With r2SCAN meta-GGA, we obtain for MgCu₂SiSe₂S₂ (C2) a peak center of the strongest Raman line of 305 1/cm, an integrated intensity of the strongest Raman line as a percentage of the total of 28, a scattering efficiency of the most intense Raman band of 1600 ×10⁻⁹ per cm per sr, a sum of the scattering efficiencies of all Raman lines of 5500 ×10⁻⁹ per cm per sr and a ⟨ε_∞⟩ of 6.59.
Calculations on Ga₂GeTe (I-42d) with r²SCAN+rVV10 and r²SCAN yield a peak center of the strongest Raman line of 176 1/cm, an integrated intensity of the strongest Raman line as a percentage of the total of 31, a scattering efficiency of the most intense Raman band of 6000 ×10⁻⁹ per cm per sr, a sum of the scattering efficiencies of all Raman lines of 20000 ×10⁻⁹ per cm per sr and a ⟨ε_∞⟩ of 13.57.
Calculations on Bi₂ZnK₄ (C222₁) with r²SCAN+rVV10 and r²SCAN yield a peak center of the strongest Raman line of 78 1/cm, an integrated intensity of the strongest Raman line as a percentage of the total of 49, a scattering efficiency of the most intense Raman band of 4300 ×10⁻⁹ per cm per sr, a sum of the scattering efficiencies of all Raman lines of 8700 ×10⁻⁹ per cm per sr and a ⟨ε_∞⟩ of 6.43.
Calculations on Ga₂ZnGeN₄ (I-42m) with r2SCAN meta-GGA yield a peak center of the strongest Raman line of 593 1/cm, an integrated intensity of the strongest Raman line as a percentage of the total of 51, a scattering efficiency of the most intense Raman band of 140 ×10⁻⁹ per cm per sr, a sum of the scattering efficiencies of all Raman lines of 280 ×10⁻⁹ per cm per sr and a ⟨ε_∞⟩ of 5.56.
Calculations on YVO4 (I41/amd) with r2SCAN meta-GGA yield a peak center of the strongest Raman line of 914 1/cm, an integrated intensity of the strongest Raman line as a percentage of the total of 31, a scattering efficiency of the most intense Raman band of 330 ×10⁻⁹ per cm per sr, a sum of the scattering efficiencies of all Raman lines of 1100 ×10⁻⁹ per cm per sr and a ⟨ε_∞⟩ of 3.96.
Calculations on Bi₁₀Ca₂O₁₇ (P1) with r²SCAN+rVV10 and r²SCAN yield a peak center of the strongest Raman line of 100 1/cm, an integrated intensity of the strongest Raman line as a percentage of the total of 8, a scattering efficiency of the most intense Raman band of 310 ×10⁻⁹ per cm per sr, a sum of the scattering efficiencies of all Raman lines of 3700 ×10⁻⁹ per cm per sr and a ⟨ε_∞⟩ of 5.40.
Calculations on calcium metagermanate wollastonite (P-1) with r2SCAN meta-GGA yield a peak center of the strongest Raman line of 806 1/cm, an integrated intensity of the strongest Raman line as a percentage of the total of 21, a scattering efficiency of the most intense Raman band of 58 ×10⁻⁹ per cm per sr, a sum of the scattering efficiencies of all Raman lines of 280 ×10⁻⁹ per cm per sr and a ⟨ε_∞⟩ of 2.95.
With r2SCAN meta-GGA, we obtain for BeZnS₂ (I-42d) a peak center of the strongest Raman line of 320 1/cm, an integrated intensity of the strongest Raman line as a percentage of the total of 48, a scattering efficiency of the most intense Raman band of 130 ×10⁻⁹ per cm per sr, a sum of the scattering efficiencies of all Raman lines of 270 ×10⁻⁹ per cm per sr and a ⟨ε_∞⟩ of 5.23.